When KGeAs in R3m, #160 is calculated with r²SCAN, the difference 1/ε∞ − 1/ε0 behind the cooling is 0.0228.
When ZnSe6 in C2 is calculated with r²SCAN+rVV10, the difference 1/ε∞ − 1/ε0 behind the cooling is 0.0198.